Crystal  Symmetry  Functional  Result
IrSiTe  P2_1/c, monoclinic  r2SCAN meta-GGA  mean net atomic charge of Ir from Bader analysis -1.16 e; mean net atomic charge of Si from Bader analysis 1.17 e; mean net atomic charge of Te from Bader analysis -0.01 e
gold(II) sulfate (AuSO4)  Pbca, orthorhombic  r2SCAN+rVV10  mean net atomic charge of Au from Bader analysis 1.00 e; mean net atomic charge of S from Bader analysis 4.02 e; mean net atomic charge of O from Bader analysis -1.25 e